1. NbRhSi (space group F-43m): PBEsol+DMFT largest local d moment surviving at long times in the paramagnet 0.050 μB, maximum instantaneous local moment of a d shell 1.708 μB
2. YWN3 (space group #11): DFT-r2SCAN E_above_hull 36 meV per atom, cohesive energy of the solid 6.48 eV atom⁻¹, volumetric mass density 6.69 g/cm³, formation energy per atom including spin-orbit coupling -1.176 eV atom⁻¹
3. C10H6S2 (space group P-1): EV93 theoretical energy gap 2.6 eV
4. CaMg3VO5 (space group #160): r2SCAN+U average volume per atom 10 Å3/atom